First-principles data

Ca3Zn2In (Cmmm) by r²SCAN -> Drude plasma energy ħΩ_p 5.46 eV, root-mean-square Fermi velocity 7.39 ×10⁵ m/s, resistivity–mean free path product (ρλ) 13.2 ×10⁻¹⁶ Ω m², ω_p,min 5.25 eV, largest principal plasma frequency 5.57 eV, ρλ along the most favorable axis 12.2 ×10⁻¹⁶ Ω m²